Simulation summary

According to DFT (r2SCAN), ScZrAgIn [F-43m, #216] has a saturation magnetisation μ_0M_s of 0.17 T and a DOS spin polarization at E_F of 16 %.

According to HISS, a Cu-for-Cd substitution (Cu_Cd) in CdInGaO4 [Cm, #8] (substitution level 1/4) has a theoretical widest DOS gap near the Fermi level E_F of 3.184 eV, a theoretical HOMO-LUMO energy gap ΔE_HL of 3.184 eV, a total spin magnetic moment of the cell of 1 Bohr magnetons and a maximum local spin moment of 0.795 Bohr magnetons.

At the DFT (r2SCAN) level, La8Ir5Pd [I-4, #82] shows a minimum lanthanum–iridium bond distance d_min of 2.83 Å and a minimum lanthanum–palladium bond distance d_min of 2.95 Å.

At the DFT (r2SCAN) level, Mn2VAl [P4/mmm, #123] shows a wavelength of the dip in reflectivity of 570 nm and a reflectance at the dip minimum of 49 %.

According to DFT (PBEsol), a Ni-for-Rh substitution (Ni_Rh) (4-fold site) in Mg2Rh5AlB2 [P4/mbm, #127] (doped with 5% nickel) has an electronic density of states near the Fermi level (within about 0.4 eV) of 0.279 states/eV per atom.

At the DFT (r2SCAN) level, CaScCo4 [F-43m, #216] shows a CIELAB lightness L* of 83, an a* of 1, a b* value of 5 and a C*_ab of 5.

At the r2SCAN+rVV10 level, C9H12OS5 [P-1] shows an E_above_hull of 168 meV/atom, an energy of cohesion of 4.35 eV per atom and a theoretical density of 1.68 g cm⁻³.

According to DFT (r2SCAN), W2Ir3Ga [P4/mmm] has an imaginary part of the interband dielectric function at 0.5 eV of 40, an imaginary part of the interband dielectric function at 0.75 eV of 36, an imaginary part of the interband dielectric function at 1 eV of 26, an imaginary part of the interband dielectric function at 1.25 eV of 27, an imaginary part of the interband dielectric function at 1.5 eV of 30 and an imaginary part of the interband dielectric function at 2 eV of 30.

According to DFT (r2SCAN), the (110) surface of MnGe [P213] (ending in Ge over MnGe) has a directionally averaged tensile surface stress of 0.8 N/m.

At the r2SCAN+rVV10 level, CsCe2AgS5 [I4/mcm] shows a V/N of 24.5 Å³ per atom.

According to GAM, Y2Se3 [C2/c, #15] (remark: doubtful) has an effective mass of electrons of 0.41 m_e.

At the DFT (r2SCAN) level, BaNbVO6 [P3, #143] shows a powder SHG coefficient of 4.77 pm/V, a maximum SHG coefficient d for parallel pump and harmonic polarizations of 7.18 pm/V and a Miller's ratio of 0.138 pm/V.

At the DFT (r2SCAN) level, Mg5Pd6Cu [Immm, #71] (remark: elastically unstable) shows an elastic modulus c44 of 62.7 GPa, an elastic modulus c55 of -14.1 GPa and an elastic modulus c66 of 63.7 GPa.

At the hybrid DFT (HSE06) level, C 1s in C2H3O7PU [P21/c, #14] shows a core-level binding energy referenced to the VBM of 283.31 eV.

At the DFT (r2SCAN) level, Pd3Cu2Zn4 [C2/m, #12] shows a V_zz(Cu) of 3.97 ×10²¹ V/m², an asymmetry parameter of the electric field gradient at Cu of 0.15, an absolute value of the nuclear quadrupole coupling constant of copper of 21.1 MHz and a highest nuclear quadrupole resonance frequency of copper of 10.6 MHz.

At the MACE-MPA-0 (machine-learned potential) level, Y3Sb2Te [P-3m1] shows a polycrystalline shear modulus in the Voigt-Reuss-Hill approximation of 33.37 GPa, a modulus of elasticity (Hill average) of 83.79 GPa, an elastic stiffness constant C11 of 99.91 GPa, an elastic stiffness constant C12 of 30.12 GPa, an elastic stiffness constant C13 of 42.85 GPa and an elastic stiffness constant C33 of 82.97 GPa.